Computed values

Q: What does DFT (r2SCAN) give for LaFeC$_2$ [Amm2, No. 38]?
A: The volume is 14.3 Å³/atom.

Q: What does r2SCAN+rVV10 give for RbYMgTe$_3$ [Cmcm, No. 63]?
A: The volume is 35.3 Å³/atom.